DFT results

In3AlSb4 [Pmm2] / SevenNet-0 (machine-learned potential) / unit-cell volume (8 atoms): 279.3 Å³ / volume per atom: 34.92 Å³